Simulation summary

Calculations on CIn₄Cl₆O in R3m with r2SCAN+rVV10 yield a formation energy from the elements of -0.91 eV atom⁻¹.
Calculations on LiCs₃I₄ in Cmcm with r2SCAN+rVV10 yield a formation energy from the elements of -1.65 eV atom⁻¹.
With r2SCAN+rVV10, we obtain for RbSb₃Se₅ in P2₁/c a formation energy from the elements of -0.53 eV atom⁻¹.
With HSE, we obtain for Ga2GeO5 in Pnnm a formation energy from the elements of -1.87 eV atom⁻¹.
Calculations on Sn₂NiCuAg₄ in Pm with BLYP (remark: doubtful: it relaxed to a cell whose proportions differ from the given one's by over 8%) yield a formation energy from the elements of 0.15 eV atom⁻¹.
With DFT-LDA, we obtain for GaAgZr₂ in Fm3̄m (remark: doubtful: it includes the strain energy of another functional's geometry) a formation energy from the elements of -0.32 eV atom⁻¹.
With r²SCAN, we obtain for Rb2IrNb3O12 in R-3m a formation energy from the elements of -2.21 eV atom⁻¹.
With r²SCAN, we obtain for TiIr2Zn in P4/mmm a formation energy from the elements of -0.73 eV atom⁻¹.
With r2SCAN+rVV10, we obtain for TaCrTe₄ in C2/m a formation energy from the elements of -0.39 eV atom⁻¹.
Calculations on MnNi in P4/mmm with r2SCAN+D4 yield a formation energy from the elements of -0.29 eV atom⁻¹.
Calculations on In₂RuCe in Cmcm with r²SCAN yield a formation energy from the elements of -0.58 eV atom⁻¹.
With MS0, we obtain for Cu3Rh4Ge2 in P-3m1 (remark: doubtful: it includes the strain energy of another functional's geometry) a formation energy from the elements of -0.31 eV atom⁻¹.
With r²SCAN, we obtain for Mg₃Ba₄ in R3̄m a formation energy from the elements of 0.01 eV atom⁻¹.
Calculations on Al₁₅Cu₈SbO₃₂ in C2/m with r2SCAN+U yield a formation energy from the elements of -2.53 eV atom⁻¹.
With BEEF-vdW, we obtain for TiCu₂Rb₂S₄ in P4₂/mcm a formation energy from the elements of -1.10 eV atom⁻¹.
With r²SCAN, we obtain for In₆Pd₅La₇Ge₃ in P6̄ a formation energy from the elements of -0.90 eV atom⁻¹.